Zn2PdZr3 in P4/mmm, no. 123 / hybrid DFT (HSE06) / conventional cell volume: 110.9 Å³ / number of formula units Z: 1
LaRhCu4 in Cmmm / DFT (r2SCAN) / conventional cell volume: 187.3 Å³ / number of atoms in the cell: 12
skutterudite IrSb3 / r²SCAN+D3 / conventional cell volume (32 atoms): 799.7 Å³
Sn6Si3C in I-4m2 / DFT (r2SCAN) / conventional cell volume (20 atoms): 522.6 Å³
zinc-blende GaAs / MS2 / conventional cell volume (Z = 4): 183.9 Å³ / volume per atom: 22.99 Å³
Hf2PbCaO6 in P4/mmm, no. 123 / DFT-PBEsol / conventional cell volume: 136.2 Å³ / number of formula units Z: 1
HgKF3 in Pm-3m, no. 221 / DFT-PBEsol / conventional cell volume: 92.63 Å³ / number of atoms in the cell: 5
WZrS2Te2 in P3m1, no. 156 / r²SCAN+rVV10 / conventional cell volume: 143.5 Å³ / number of atoms in the cell: 6
In2NSb in P-4m2 / MACE-MPA-0 (machine-learned potential) (remark: doubtful: it relaxed to a cell whose proportions differ from the given one's by over 8%) / conventional cell volume (Z = 1): 96.70 Å³
NiGe4 in I4/mmm / DFT (r2SCAN) / conventional cell volume (10 atoms): 176.3 Å³
CsCl-type GaRu / vdW-DF3-opt2 / conventional cell volume (Z = 1): 27.28 Å³
InAgTeSe in I212121, no. 24 / DFT (r2SCAN) / conventional cell volume (Z = 4): 495.8 Å³